First-principles data

C16H4Cl4N4 (P-1) by r²SCAN+D3(BJ)-ATM (remark: doubtful) -> electron effective mass 5.38 m_e
rhombohedral I5 In4 Tl1 (R-3m) by r²SCAN+rVV10 -> electron effective mass 0.29 m_e
tetragonal Hf2 Nb1 O8 Sc1 (I-4m2) by BLYP -> electron effective mass 1.08 m_e
rhombohedral Br6 Na2 Te1 (R-3) by r²SCAN+rVV10 -> electron effective mass 2.00 m_e
KYSnBr6 (P-31c) by r²SCAN+rVV10 -> electron effective mass 7.30 m_e
monoclinic Se3 Sr1 (Pc) by GGA-PBEsol -> electron effective mass 0.14 m_e
AgScS2 (I-42d) by GGA-PBEsol -> electron effective mass 0.84 m_e
orthorhombic C2 Cl2 F1 N1 S1 (P2_12_12_1) by HSE06+D3 -> electron effective mass 2.83 m_e
triclinic C14H10N4O4 (P-1), -1.6% [100] uniaxial strain by rVV10 -> electron effective mass 3.49 m_e
monoclinic O9 Si4 Sn1 (C2) by GGA-PBEsol (remark: doubtful) -> electron effective mass 1.54 m_e
trigonal Ca6 Cl2 H1 N3 (P-3m1) by r²SCAN -> electron effective mass 1.00 m_e
KSc(SeO4)2 (C2/m) by r²SCAN -> electron effective mass 1.40 m_e